DFT results

Crystal  Symmetry  Functional  Result
Na4TcN3  Cc, No. 9  DFT (r2SCAN)  volume of the unit cell 518.7 Å³; number of formula units Z 4
francium astatide  Pm-3m, No. 221  hybrid DFT (HSE06)  volume of the unit cell (2 atoms) 110.8 Å³